DFT results

cubic Nb3Al2N (P4132, cubic); r²SCAN, at 300 K with vibrations; r2SCAN volume at 300 K including vibrational effects: 14.63 A^3/atom
rock salt samarium monotelluride (Fm-3m, cubic), 4f electrons in the valence; PBEsol+U; isotropic shear modulus: 24.5 GPa; E_iso: 60.1 GPa; Poisson's ratio of a randomly oriented polycrystal: 0.226; C11: 97.7 GPa; C12: 6.0 GPa; C13: 6.0 GPa
hexagonal ZrTiCSe (P-6m2, hexagonal); LAK; E_form: -1.2 eV atom⁻¹
trigonal Al2AsSb (P3m1, trigonal), (11-20) face, 4.2 Å film; PBEsol; surface electron affinity χ: 3.8 eV
perovskite praseodymium chromite; r²SCAN+U (remark: 4f levels left out); hull distance: 0.0 meV per atom; ρ_calc: 6.85 g/cm^3; total magnetization excluding 4f moments: 0.00 μB per formula unit [experiment: density = 6.949 g/cm³ (perovskite, from unit-cell volume)]
SrAg2Zn5 (Immm); r²SCAN; minimum silver–zinc bond distance d_min: 2.56 Å; minimum strontium–silver bond distance d_min: 3.32 Å
tetragonal AuCu2GeTe4 (I-42m, tetragonal), +3% biaxial strain in the (001) plane, other dimensions held; PBEsol; calculated energy gap: 0.0 eV
Pb2TmSbO6 (R-3), holes; r²SCAN+SOC; thermoelectric power (TEP) at 900 K with doping of 1e+18 per cubic centimetre: 782 μV K⁻¹; thermoelectric power (TEP) at 900 K with doping of 1e+19 per cubic centimetre: 584 μV K⁻¹; thermoelectric power (TEP) at 900 K with doping of 1e+20 per cubic centimetre: 387 μV K⁻¹; thermoelectric power (TEP) at 900 K with doping of 1e+21 per cubic centimetre: 196 μV K⁻¹
tetragonal LaAuSb2 (P4/nmm, tetragonal), n-type carriers; r²SCAN+SOC (remark: The undoped crystal's own electrons and holes change the coefficient by 10 μV/K or more up to 10²¹ per cm³ at 300 K, up to 10²¹ at 600 K and up to 10²¹ at 900 K, and the second set's often at heavier doping and lower temperature too. Those values hang on the overlap, and on giving electrons and holes the same relaxation time. r2SCAN can close a real gap. HSE06 gives these bands no gap); thermoelectric power (TEP) at 900 K with doping of 1e+18 per cubic centimetre: -26 μV K⁻¹; thermoelectric power (TEP) at 900 K with doping of 1e+19 per cubic centimetre: -26 μV K⁻¹; thermoelectric power (TEP) at 900 K with doping of 1e+20 per cubic centimetre: -25 μV K⁻¹; thermoelectric power (TEP) at 900 K with doping of 1e+21 per cubic centimetre: -11 μV K⁻¹
monoclinic C13H9NOS (P21, monoclinic); r²SCAN+rVV10; minimum carbon–hydrogen bond distance d_min: 1.08 Å; minimum carbon–oxygen bond distance d_min: 1.23 Å; minimum carbon–nitrogen bond distance d_min: 1.33 Å; minimum C–C interatomic distance: 1.38 Å; minimum carbon–sulfur bond distance d_min: 1.74 Å
C40 tantalum digermanide (P6422, hexagonal); r²SCAN; mean Bader effective charge Q_B of Ta: 1.04 e; mean Bader effective charge Q_B of Ge: -0.52 e
tetragonal Nb5Rh4Au (P4/mmm, tetragonal); r²SCAN; hyperbolic bandwidth: 0.00 eV; mean imaginary part of the interband dielectric function from 800 to 2500 nm: 41
Tutton salt K2Zn(SeO4)2·6H2O; r²SCAN; potassium electric field gradient (V_zz): 0.65 ×10²¹ V/m²; EFG asymmetry (K): 0.85; absolute value of eQV_zz/h at the potassium nucleus: 0.951 MHz; highest nuclear quadrupole resonance frequency of potassium: 0.529 MHz; zinc electric field gradient (V_zz): -4.13 ×10²¹ V/m²; EFG asymmetry (Zn): 0.06
orthorhombic BaNi5Si2 (Immm, orthorhombic); r²SCAN; E_form: -0.3 eV atom⁻¹
orthorhombic Mg6GaGe2 (Immm, orthorhombic), (001) face, terminated by half a layer of Mg2Ga over Mg2Ge; r²SCAN; Δz of surface Mg (positive away from the slab center): -0.12 Å; Δz of surface Ga (positive away from the slab center): 0.01 Å
rhombohedral CdIn4As4S (R3m, rhombohedral), H_i defect; r²SCAN+rVV10 with HSE06 band edges; (+1/0) charge transition level above the VBM: 0.47 eV; (+1/0) charge transition level below the CBM: 0.00 eV
monoclinic ScAgSe2 (C2/m, monoclinic); PBEsol; lowest Γ-point phonon frequency excluding acoustic modes (imaginary reported as negative): 48.96 cm⁻¹
HgCdS2 (Pna21); r²SCAN+SOC (remark: The undoped crystal's own electrons and holes change the coefficient by 10 μV/K or more up to 10¹⁹ per cm³ at 900 K, and the second set's often at heavier doping and lower temperature too. Those values hang on the gap, and on giving electrons and holes the same relaxation time. r2SCAN usually makes a gap too narrow. HSE06 gives these bands a gap of 1.33 eV); intrinsic Seebeck coefficient at 600 K with DOS scattering: -576 μV K⁻¹; intrinsic Seebeck coefficient at 900 K with DOS scattering: -371 μV K⁻¹
triclinic C12H10N2S6 (P-1, triclinic); r²SCAN+rVV10; C 2p PDOS per atom integrated over occupied states: 2.6; mean energy of the filled carbon 2p states measured from the valence band edge: -6.16 eV; H 1s PDOS per atom integrated over occupied states: 0.7; mean energy of the filled hydrogen 1s states measured from the valence band edge: -6.13 eV; N 2p PDOS per atom integrated over occupied states: 3.4; mean energy of the filled nitrogen 2p states measured from the valence band edge: -5.21 eV
trigonal Pd2SbTe3 (P-3m1, trigonal); r²SCAN; Im ε_inter at ħω = 3 eV: 7.7; Im ε_inter at ħω = 5 eV: 3.5
tetragonal Sc3MgAl2 (P4/mmm, tetragonal); r²SCAN; shear modulus: 41.8 GPa; Young's modulus (Y): 104 GPa; Poisson's coefficient ν: 0.25; ρ_calc: 2.89 g/cm^3; bulk modulus under hydrostatic loading: 69.4 GPa; universal anisotropy index (5G_V/G_R + K_V/K_R − 6): 4.6
Rb3PrBi2Se6 (C2/m); r²SCAN+rVV10; effective mass m_n* for electrons 2° away from the a axis: 0.42 m₀; electron effective mass along [010]: 0.46 m₀; effective electron mass at 2° to the ab-plane normal: 3.9 m₀
hexagonal Mg4RhIrSi2 (P-6m2, hexagonal); r²SCAN; mean Bader effective charge Q_B of Mg: 1.55 e; mean Bader effective charge Q_B of Rh: -2.77 e; mean Bader effective charge Q_B of Ir: -3.45 e; mean Bader effective charge Q_B of Si: 0.01 e
tetragonal Mg4SiGeO8 (I-4, tetragonal); r²SCAN+D3(BJ)-ATM (remark: doubtful); hole effective mass (harmonic mean over directions): 6.041 m₀
rhombohedral LaMgZn17 (R3m, rhombohedral); r²SCAN; calculated energy gap: 0.0 eV
Co6Sn5Al (Cmmm), +3.6% biaxial strain in the (010) plane, other dimensions held; r²SCAN; net magnetic moment μ: 0.5 μ_B/atom
hexagonal YScCSe (P-6m2, hexagonal); r²SCAN; Y 4d PDOS per atom integrated over occupied states: 1.9; Sc 3d PDOS per atom integrated over occupied states: 1.6; C 2p PDOS per atom integrated over occupied states: 3.5; carbon 2p band centre (filled states only, Fermi level at zero): -1.51 eV; Se 4p PDOS per atom integrated over occupied states: 4.7; selenium 4p band centre (filled states only, Fermi level at zero): -3.40 eV
Ca3Sc4O9 (C2/m); DD-r²SCANH; calculated energy gap: 5.7 eV
half-Heusler titanium cobalt antimonide (F-43m, cubic); r²SCAN; constant-volume specific heat capacity at 298 K: 0.299 kJ/(kg K)
KLiPuSe3 (Cmcm); r²SCAN+rVV10; absolute value of eQV_zz/h at the lithium nucleus: 0.046 MHz; highest nuclear quadrupole resonance frequency of lithium: 0.025 MHz
monoclinic C8H8N2O4S2 (P21/c, monoclinic); r²SCAN+rVV10 shifted to the HSE06 gap; b-axis refractive index at 589 nm: 1.60; refractive index (589 nm, 25° from c): 1.73; index of refraction at 39° to the a-axis for a wavelength of 589 nm: 2.12
Y6SbAs2Se3 (C2/m); r²SCAN+rVV10; Y 4d PDOS per atom integrated over occupied states: 2.1; Sb 5s PDOS per atom integrated over occupied states: 1.5; antimony 5s band centre (filled states only, Fermi level at zero): -10.04 eV; Sb 5p PDOS per atom integrated over occupied states: 3.9; antimony 5p band centre (filled states only, Fermi level at zero): -3.01 eV; As 4s PDOS per atom integrated over occupied states: 1.5